Calculated properties

Formula  Symmetry  Functional  Remark  Result
CsLiMnS2  I-4m2  r2SCAN  -  conventional cell volume (Z = 2) 240.3 Å³
ZnIn2GeO6  P-3m1  LDA  -  volume of the conventional unit cell 121.0 Å³; number of atoms in the cell 10
WTiS2Te2  P3m1  rVV10  -  unit cell volume (6 atoms) 138.1 Å³
Y3P2S  Immm  r2SCAN  -  unit-cell volume 267.8 Å³; number of formula units Z 2
ZnAl4P4S  R3m  PBEsol  -  cell volume (hexagonal axes) 607.0 Å³; number of atoms in the cell 30
RbBaRhF6  F-43m  PBEsol  -  volume of the unit cell 554.0 Å³; number of formula units Z 4
NaGaTe2  I4/mcm  PET-OMAD-S (machine-learned potential)  -  unit-cell volume 438.8 Å³; number of formula units Z 4; volume per atom 27.43 Å³
Cu2MgSnS4  I-4  MACE-MPA-0 (machine-learned potential)  -  unit cell volume 338.0 Å³; number of atoms in the cell 16
Cd7S3SeTe3  R3m  Stillinger-Weber (force field)  -  cell volume V (hexagonal axes, 42 atoms) 1214 Å³
CaInN  P63mc  r²SCAN+rVV10  -  cell volume (Z = 2) 110.6 Å³
SrCaSb4  P-1  PBEsol  -  cell volume 346.2 Å³; number of atoms in the cell 12
2H-NbSe2  -  HSE06+D3(BJ)  doubtful: a label or description may not fit the structure that was computed  unit cell volume (Z = 2) 123.1 Å³; volume per atom 20.51 Å³
K6Fe2O5  Cm  r2SCAN  -  unit cell volume (26 atoms) 515.9 Å³
cubic spinel ZnAl2S4  -  MACE-MPA-0 (machine-learned potential)  -  conventional cell volume 1030 Å³; number of atoms in the cell 56; volume per atom 18.39 Å³
1T-TiS2  P-3m1  LDA  -  volume of the unit cell (Z = 1) 51.71 Å³
FeNiB2  P21/m  PET-MAD-S 1.6 (machine-learned potential)  -  unit cell volume 62.06 Å³; number of formula units Z 2
γ′-TiNi3  -  MEAM (force field)  -  cell volume V 46.49 Å³; number of formula units Z 1
NaCl-type MgTe  -  PET-OMat-S (machine-learned potential)  -  unit cell volume (Z = 4) 213.1 Å³
zincblende TaC  -  PBEsol  -  conventional cell volume (8 atoms) 109.9 Å³
α-Sn  Fd-3m  LAK  -  unit cell volume 305.9 Å³; number of atoms in the cell 8
Ta3Ru2Al  P4/mmm  PET-OMat-S (machine-learned potential)  -  cell volume 98.63 Å³; number of atoms in the cell 6
Li12FeCr3Ti4O20  Pm  r²SCAN+U  -  volume of the unit cell (Z = 1) 354.4 Å³
Hf5ZrN4  C2/m  r2SCAN  -  volume of the conventional unit cell (20 atoms) 280.0 Å³; volume per atom 14.00 Å³
CdAt2  P-3m1  r²SCAN+D3(BJ)  -  unit cell volume 117.0 Å³; number of formula units Z 1